r2SCAN gives the (100) surface of Ag2AlBSe4 (I-4) (5.8 Å film) a surface electron affinity χ of 4.3 eV. r2SCAN+U gives the (111) surface of SrV4O9 (P4/n) (ending in O (out of VO2) over O (out of VO2), VO (out of VO2), O, VO (out of VO2) and O, from the bulk band edges) a surface electron affinity χ of 4.0 eV. HSE06 predicts that a monoclinic AgMnInTe3(010) slab (Cm) (terminated by AgMnInTe3 over AgMnInTe3, from the bulk band edges) has a surface electron affinity χ of 4.1 eV. mBEEF gives an orthorhombic Ga3Al2P5(100) slab (Imm2) (d_slab = 7.7 Å) a surface electron affinity χ of 4.2 eV. r2SCAN gives a rhombohedral RbSbF6(11-20) slab (R-3) (terminated by F over F and F, from the bulk band edges) a surface electron affinity χ of 4.1 eV. HSE06 gives a monoclinic LiBS2O8(021) slab (Pc) (terminated by 2 O (out of 3 O) over half a layer of O and O, from the bulk band edges) a surface electron affinity χ of 1.8 eV. r2SCAN predicts that a cubic Ba2ZrTiO6(100) slab (Fm-3m) (terminated by Ba2O2 over ZrTiO4, from the bulk band edges) has a surface electron affinity χ of 0.7 eV. HSE06 predicts that the (0001) surface of Ba3LaRu2O9 (P63/mmc) (ending in half a plane of La over 3 O, from the bulk band edges) has a surface electron affinity χ of 1.0 eV. r2SCAN+U gives the (001) surface plane of monoclinic Ca2MnAl2Si3O12(OH) (P21/m) (terminated by Ca (out of CaO) over 2 O, 2 O (out of O2H), SiO, Si, Mn, O, CaO, O, O, Si, 2 O, 2 Al, 2 O, Si, O, O, CaO, O, Mn, Si, SiO, O2H, 2 O, O, CaO and 2 Al, from the bulk band edges) a surface electron affinity χ of 3.9 eV. HSE06 gives the (001) surface of C6H6CdN8O4 (C2/c) (ending in O (out of CO2N2) over CON2 (out of CO2N2), H, CNH, NH, CdC2, NH, CNH, H and CO2N2, from the bulk band edges) a surface electron affinity χ of 2.8 eV. r2SCAN+rVV10 predicts that a monoclinic CdZnTe2(30-1) slab (Cm) (terminated by ZnTe (out of CdZnTe2) over CdZnTe2, from the bulk band edges) has a surface electron affinity χ of 4.1 eV. MS1 predicts that a monoclinic RuSnSe(100) slab (P21/c) (d_slab = 11.8 Å) has a surface electron affinity χ of 3.9 eV. MS-B86bl predicts that a rhombohedral Bi2Sb2Te3(11-20) slab (R-3m) (d_slab = 8.7 Å) has a surface electron affinity χ of 4.1 eV. HSE06 predicts that a monoclinic IrSiSe(100) slab (P21/c) (terminated by Se over Ir, from the bulk band edges) has a surface electron affinity χ of 4.2 eV. HSE06 gives a triclinic Mg2FeTeO6(001) slab (P1) (terminated by Mg over 3 O and Te, from the bulk band edges) a surface electron affinity χ of 2.5 eV. r2SCAN+U gives a cubic ScCrF6(110) slab (Fm-3m) (terminated by half a layer of F over ScCrF2, from the bulk band edges) a surface electron affinity χ of 5.6 eV. r2SCAN+U predicts that a monoclinic BaW2O6(001) slab (C2/m) (terminated by half a layer of Ba over 3 O, from the bulk band edges) has a surface electron affinity χ of 0.6 eV. r2SCAN gives a B1 YN(110) slab (terminated by YN over YN, from the bulk band edges) a surface electron affinity χ of 2.6 eV. HSE06 predicts that the (001) surface of SrSnSiS4 (P21/m) (ending in Sn over S, from the bulk band edges) has a surface electron affinity χ of 3.6 eV. HSE06 gives a tetragonal AgHg2InS4(001) slab (I-42m) (terminated by half a layer of Hg over 2 S, from the bulk band edges) a surface electron affinity χ of 5.0 eV. r2SCAN gives an orthorhombic BaSr3O4(201) slab (Cmmm) (terminated by BaSr3O4 over BaSr3O4, from the bulk band edges) a surface electron affinity χ of 0.5 eV. r2SCAN predicts that an orthorhombic BaAuSeF(111) slab (Cmme) (terminated by half a layer of Au over Se, from the bulk band edges) has a surface electron affinity χ of 3.1 eV. HSE06 predicts that an orthorhombic CsVO3(010) slab (Pbcm) (d_slab = 18.2 Å) has a surface electron affinity χ of 2.5 eV. r2SCAN gives a tetragonal SrCuTeF(102) slab (P4/nmm) (terminated by CuF over Te, from the bulk band edges) a surface electron affinity χ of 2.0 eV.